With DFT (r2SCAN), we obtain for Zr3TiZn8 (#156) a hull distance of 8 meV atom⁻¹, a cohesive energy of 3.14 eV/atom, an electronic DOS g(EF) of 0.47 per eV per atom, a γ_band of 13.3 mJ/(mol K²) and a crystallographic density Dx of 7.24 g cm⁻³. Calculations on a (001)-oriented surface of Ti5Co6Cu (#71) (12.1 Å slab) with PBEsol+DMFT yield a Sommerfeld coefficient of 40.68 mJ/(mol K²). With DFT (r2SCAN), we obtain for Ag2Zn4Al3 (#156) a hull distance of 94 meV atom⁻¹, a cohesive energy of 2.43 eV/atom, an electronic DOS g(EF) of 0.28 per eV per atom, a γ_band of 6.03 mJ/(mol K²) and a crystallographic density Dx of 6.51 g cm⁻³. Calculations on La3Ir (Pnma) with DFT (r2SCAN) yield a constant-volume heat capacity at 50 K of 68.0 J/(mol K), a constant-volume heat capacity at 100 K of 89.6 J/(mol K), a constant-volume heat capacity at 200 K of 97.2 J/(mol K), a constant-volume heat capacity at 298 K of 98.4 J/(mol K), a constant-volume heat capacity at 600 K of 99.6 J/(mol K) and a constant-volume heat capacity at 1000 K of 99.6 J/(mol K). With r2SCAN+rVV10, we obtain for (Li2O)0.247(B2O3)0.753 glass (remark: a learned potential made the glass) a phonon entropy at 300 K of 1.48 k_B per atom and a zero-point energy of 122 meV atom⁻¹. Calculations on Ca2PdSi (#11) with DFT (r2SCAN) yield a hull distance of 51 meV atom⁻¹, a cohesive energy of 3.91 eV/atom, an electronic DOS g(EF) of 0.28 per eV per atom, a γ_band of 2.60 mJ/(mol K²) and a crystallographic density Dx of 3.61 g cm⁻³. With DFT (r2SCAN), we obtain for YCr2B6 (Immm) a hull distance of 33 meV atom⁻¹, a cohesive energy of 5.91 eV/atom, an electronic DOS g(EF) of 0.33 per eV per atom, a γ_band of 7.02 mJ/(mol K²) and a crystallographic density Dx of 5.17 g cm⁻³. Calculations on Hf6MoIn5 (#65) with DFT (r2SCAN) yield a hull distance of 53 meV atom⁻¹, a cohesive energy of 4.86 eV/atom, an electronic DOS g(EF) of 0.61 per eV per atom, a γ_band of 17.2 mJ/(mol K²), a crystallographic density Dx of 11.55 g cm⁻³ and a formation energy E_f calculated with spin–orbit coupling (SOC) of -0.213 eV/atom.